Computed values

Q: What does r²SCAN, for the best-conducting or the mean polarisation give for hexagonal Mo3 P2 Si1 (P-62m, #189) (wavelength: 633, thickness: 10)?
A: The first plasmon energy Ep (best-conducting or mean polarisation) is 22.73 eV.

Q: What does r²SCAN, for the best-conducting or the mean polarisation give for pyrite-type NiAs2 (Pa-3)?
A: The first plasmon energy Ep (best-conducting or mean polarisation) is 20.65 eV.

Task: estimate the r²SCAN, for the best-conducting or the mean polarisation result for Y5Si3 (P63/mcm) (wavelength: 633, thickness: 10).
Answer: first plasmon energy Ep (best-conducting or mean polarisation) 14.22 eV

Q: What does r²SCAN, for the best-conducting or the mean polarisation give for SrN2 (I4/mmm)?
A: The first plasmon energy Ep (best-conducting or mean polarisation) is 3.52 eV.

Q: What does r²SCAN, for the best-conducting or the mean polarisation give for hexagonal Ca1 Pt2 Si1 (P6222, #180)?
A: The first plasmon energy Ep (best-conducting or mean polarisation) is 13.10 eV.

Q: What does r²SCAN, for the best-conducting or the mean polarisation give for tetragonal Ga1 In1 Mg5 (P4/mmm, #123) (remark: above a zero of ε1 at 0.86 eV that is too damped to count)?
A: The first plasmon energy Ep (best-conducting or mean polarisation) is 11.79 eV.

Q: What does r²SCAN, for the best-conducting or the mean polarisation give for trigonal Mo5 Nb1 (P-3m1, #164) (wavelength: 633, thickness: 10) (remark: above a zero of ε1 at 1.99 eV that is too damped to count)?
A: The first plasmon energy Ep (best-conducting or mean polarisation) is 11.19 eV.

Q: What does PBE, for the best-conducting or the mean polarisation give for trigonal Pd1 Ru2 Zr3 (P-3m1, #164) (wavelength: 633, thickness: 10)?
A: The first plasmon energy Ep (best-conducting or mean polarisation) is 11.80 eV.